| compound | space group | theory | result |
|---|---|---|---|
| GaMo2C | R3m | optPBE-vdW | unit cell volume (hexagonal axes) 161.5 Å³; number of formula units Z 3 |
| Co5Si6 | Immm | HSEsol | unit cell volume 234.8 Å³; number of formula units Z 2 |